First-principles data

BeMgSi₂ (P4₂/nmc, no. 137), (100) slab by r2SCAN → WF 3.60 eV
CsCl-type AlSc, (211) slab by r2SCAN → WF 3.46 eV
Al₂Co (Fm3̄m, no. 225), (110) slab, no spin by r2SCAN → WF 4.49 eV
ZnPdDy (P6̄2m, no. 189), (0001) slab, terminated by Dy₃Pd over Pd₂Zn₃ by r2SCAN → WF 3.30 eV
Ga₄Cu₂Sr₃ (C2/m, no. 12), (100) slab, terminated by Cu over Ga by r2SCAN → WF 3.59 eV
SnGaScSrBaO₃ (P4/nmm, no. 129), (001) slab by r2SCAN → WF 0.95 eV
shandite-type Pb₂Pd₃Se₂, (011̄2) slab, terminated by a half-occupied layer of PdPb₂ over Se by r2SCAN → WF 3.98 eV
La₂Li₂Si₃ (Cmcm, no. 63), (001) slab by r2SCAN → WF 3.62 eV
Y₃SbTe₂ (Immm, no. 71), (011) slab, terminated by Y over Sb by r2SCAN+rVV10 → WF 2.97 eV
Sc2NiCuGa4 (Amm2), (102) surface, ending in Sc over Ga by r2SCAN → WF 3.88 eV
Bi₃Ba₂ (Immm, no. 71), (101) slab, terminated by a half-occupied layer of Bi over Ba by r2SCAN+rVV10 → WF 3.07 eV
Nb₅Ge₃C (P6₃/mcm, no. 193), (112̄2) slab by r2SCAN → WF 4.25 eV
MgFeIr4Ga2 (P4/mmm), (101) surface, ending in 2 Ir over 2 Ga by r2SCAN → WF 4.89 eV
β-Ta (P4₂/mnm, no. 136), (001) slab by r2SCAN → WF 3.92 eV; vs experiment: Ta (Im-3m): work function 4.15 eV (single crystal, (001) face)
NdZn2 (Imma), (011) surface, ending in NdZn over Zn by r2SCAN → WF 2.99 eV
Cu₃Co (C2/m, no. 12), (010) slab, 3.7 Å film by WC → WF 4.22 eV